First-principles data

Calculations on Co1 Fe5 [Cmmm] with rev-vdW-DF2 yield a total magnetic moment of 14.02 μB per formula unit. With r2SCAN, we obtain for Al1 Cr1 O3 [R3c] a total magnetic moment of 3.0 μB per formula unit. Calculations on Fe9 Li10 O19 [P-1] with r2SCAN+U yield a total magnetic moment of 0.00 μB per formula unit. With r2SCAN, we obtain for O6 Pa1 Ra2 Y1 [C2/m] a total magnetic moment of 0.00 μB per formula unit. With rev-vdW-DF2, we obtain for Cu1 Mg2 O4 Pb1 [Pmm2] (remark: another spin order may be lower) a total magnetic moment of 0.56 μB per formula unit. Calculations on Fr1 Mn1 Sb1 [P4/nmm] with LDA yield a total magnetic moment of 0.00 μB per formula unit. Calculations on As8 Ba2 Ce3 Ra1 Sr1 Th1 [C2/m] with r2SCAN+rVV10 yield a total magnetic moment of 0.00 μB per formula unit. With r2SCAN, we obtain for Co1 Ga5 Zr1 [P4/mmm] a total magnetic moment of 0.00 μB per formula unit. With LAK, we obtain for double perovskite Ba2CaIrO6 (remark: other calculations of this phase find no net moment) a total magnetic moment of 3.0 μB per formula unit. With PBE, we obtain for Cr1 Hf1 N3 Zr1 [I4mm] (remark: another spin order may be lower) a total magnetic moment of 2.53 μB per formula unit. Calculations on Ba1 O8 Rb2 Tl2 V2 [R-3m] with r2SCAN+rVV10 yield a total magnetic moment of 0.00 μB per formula unit. With r2SCAN, we obtain for La2Pd6Cu [Fm-3m] a total magnetic moment of 0.00 μB per formula unit. With r2SCAN, we obtain for Pd1 Sc1 Zn1 [P-62m] a total magnetic moment of 0.00 μB per formula unit. Calculations on Hg1 Mn4 O12 V3 [R-3] with PBE+U (remark: another spin order may be lower) yield a total magnetic moment of 20.96 μB per formula unit. Calculations on Cd1 Co1 F6 Rb1 [Imma] with PBE+U yield a total magnetic moment of 0.00 μB per formula unit. Calculations on Ga1 Gd8 Lu7 O24 [P-1] with r2SCAN (remark: the magnetic order is undecided) yield a total magnetic moment of 0.00 μB per formula unit.